KPrO2 (R-3m) was studied in HSE06 (remark: 4f moments left out), where its total spin moment equals 0.00 μB per formula unit. Zr5C3As2 (R-3m) was studied in r2SCAN, where its total spin moment equals 0.00 μB per formula unit. Within r2SCAN+U, NaNd3MnTi3O12 (P1) (remark: 4f moments left out) is found to have a total spin moment of 0.00 μB per formula unit. Ba3Mn3N5 (P-1) was studied in r2SCAN, where its total spin moment equals 0.00 μB per formula unit. PbCd4HfO8 (P2/m) was studied in r2SCAN, where its total spin moment equals 0.00 μB per formula unit. FeCo6Ni (P-6m2) was studied in r2SCAN, where its total spin moment equals 14.12 μB per formula unit. Within r2SCAN, HfNb4Be2P (I4/mcm) is found to have a total spin moment of 0.00 μB per formula unit. Within PBE, Eu3Pt4In4 (I-43m) (remark: another spin order may be lower) is found to have a total spin moment of 20.89 μB per formula unit. Within PBEsol, VSn4S9Se (P3m1) (remark: another spin order may be lower) is found to have a total spin moment of 1.03 μB per formula unit. Within r2SCAN+rVV10, ScPuCl5 (C2/c) is found to have a total spin moment of 6.00 μB per formula unit. Within r2SCAN+U, Co3V2O7(OH)2 (P-3m1) (remark: the magnetic order is undecided) is found to have a total spin moment of 9.00 μB per formula unit. Within r2SCAN, SrPd3Tl2 (P6mm) is found to have a total spin moment of 0.00 μB per formula unit. Within r2SCAN, Cu4Si (P213) is found to have a total spin moment of 0.00 μB per formula unit. Within r2SCAN, K2SnGe2O7 (C2/c) is found to have a total spin moment of 0.00 μB per formula unit. Within r2SCAN+rVV10, InTe (C2/m) is found to have a total spin moment of 0.00 μB per formula unit. Within r2SCAN, Fe2Se3 (Pmmn) is found to have a total spin moment of 0.00 μB per formula unit. Mn2Co3Si (P-3m1) was studied in r2SCAN, where its total spin moment equals 9.0 μB per formula unit. Within r2SCAN, CaYAlSiO6 (Pc) is found to have a total spin moment of 0.00 μB per formula unit. Ag2PdF4 (I4/mmm) was studied in r2SCAN+rVV10, where its total spin moment equals 0.00 μB per formula unit. Cs2AgIBr2 (Pnma) was studied in HSEsol, where its total spin moment equals 0.00 μB per formula unit. Within TM, Sr2LaRuO6 (P-1) (remark: another spin order may be lower) is found to have a total spin moment of 3.0 μB per formula unit. Within HSE06+D3, CaIn(OH)S2 (P-3m1) is found to have a total spin moment of 0.00 μB per formula unit. Cu3Co3Te2O12 (I2_13) was studied in r2SCAN+U, where its total spin moment equals 3.0 μB per formula unit. Within r2SCAN, Tl3CuMn2S4 (Cm) is found to have a total spin moment of 0.00 μB per formula unit. LaThOF5 (P-6m2) was studied in r2SCAN, where its total spin moment equals 0.00 μB per formula unit. Within r2SCAN, Na4SbH (Cmc2_1) is found to have a total spin moment of 0.00 μB per formula unit. Within r2SCAN, NaGaCl4 (P212121) is found to have a total spin moment of 0.00 μB per formula unit. LiSbO3 (C2/m) was studied in r2SCAN, where its total spin moment equals 0.00 μB per formula unit. Within r2SCAN+rVV10, CrBrCl (Cm) is found to have a total spin moment of 0.00 μB per formula unit. LiNi2Si (Fm-3m) was studied in r2SCAN, where its total spin moment equals 0.00 μB per formula unit. Within PBEsol, VSn2 (P6_422) is found to have a total spin moment of 0.43 μB per formula unit. Within PBEsol, ZrNbCrN3 (Imm2) (remark: another spin order may be lower) is found to have a total spin moment of 2.04 μB per formula unit.